DFT results

With r2SCAN+U, we obtain for monoclinic Na2FeIrO6 (space group Cm) an absolute local spin moment on Fe including SOC of 3.89 μB and an absolute local spin moment on Ir including SOC of 0.52 μB.
Calculations on Tl2TcBr6 (space group Fm-3m) with r2SCAN+rVV10 yield a mean-field ordering temperature of 35 K, a Weiss constant θ of -104 K, a spin-wave bandwidth of 12 meV and a largest spin-wave velocity of 9.3 km s⁻¹.
With DFT-HSE06, we obtain for Ti3W3Ge2Si (space group P-62m) a θD from elastic constants of 403.2 K.
With r2SCAN+rVV10, we obtain for monoclinic C6H10N2S2 (space group C2/c) a hull distance of 181 meV/atom, a cohesive energy per atom of 4.33 eV/atom and a density ρ of 1.50 g/cm³.
With HSE06 + spin-orbit coupling, we obtain for monoclinic NbBr4 (space group C2/m) a thermoelectric power of the undoped crystal at 900 K with density-of-states scattering of -897 μV/K.
Calculations on tetragonal NaCaScF6 (space group P42nm) with DFT-r2SCAN yield a modulus of the calcium nuclear quadrupole coupling e²Qq/h of 2.08 MHz, a highest ν_NQR(Ca) of 0.445 MHz, an electric field gradient Vzz at Sc of 2.04 ×10²¹ V/m², a Sc quadrupolar asymmetry parameter ηQ of 0.79, a modulus of the scandium nuclear quadrupole coupling e²Qq/h of 10.8 MHz and a highest ν_NQR(Sc) of 2.16 MHz.
Calculations on the (210) surface of Ba6ZrS8 (space group Fm-3m) (ending in Ba2S2 (out of Ba4S2) over S, from the bulk band edges) with r2SCAN+rVV10 yield a surface electron affinity χ of 2.42 eV.
With r2SCAN shifted to the HSE06 gap, we obtain for orthorhombic SrPdF4 (space group Fddd) a photon energy hν at the 1 per micron onset of direct absorption of 3.47 eV, a computed absorption onset energy minus bandgap of 0.14 eV, a photon energy hν at the 10 per micron onset of direct absorption of 3.52 eV, an α_dir(589 nm) of 0.00 per μm and an ideal solar cell efficiency η (thickness L = 0.5 μm, direct absorption) of 1.2 %.
Calculations on the inner-shell 2p electrons of Si atoms in CaFeSi2O6 hedenbergite (reference: silicon, in space group 227) with DFT-r2SCAN yield an EB referred to the valence-band maximum (VBM) of 103.51 eV, a BE shift of 4.72 eV, a ΔBE (initial-state contribution) of 2.64 eV and a final-state screening contribution to the chemical shift of 2.07 eV.
With HSE06 + spin-orbit coupling, we obtain for holes in SrCa4Se5 (space group C2/m) a S at carrier concentration 1e+18 cm⁻³ and T = 600 K of 575 μV/K, a S at carrier concentration 1e+19 cm⁻³ and T = 600 K of 377 μV/K, a S at carrier concentration 1e+20 cm⁻³ and T = 600 K of 190 μV/K and a S at carrier concentration 1e+21 cm⁻³ and T = 600 K of 64 μV/K.
Calculations on monoclinic ScTi5 (space group C2/c) with DFT-r2SCAN yield a critical temperature for antiferromagnetic order of 126 K, a mean-field ordering temperature of 167 K, a Weiss constant θ of 72 K and a largest spin-wave velocity of 38 km s⁻¹.
Calculations on orthorhombic C5H11NO2 (space group Pnma) with r2SCAN+rVV10 yield a mean atoms-in-molecules (AIM) basin volume for C of 8.1 Å^3, a mean atoms-in-molecules (AIM) basin volume for H of 5.3 Å^3, a mean atoms-in-molecules (AIM) basin volume for O of 16.9 Å^3 and a mean atoms-in-molecules (AIM) basin volume for N of 7.2 Å^3.